DFT results

AlN3ScY [P2/c] by DFT (PBEsol) → unit cell volume 271.7 Å³, number of atoms in the cell 24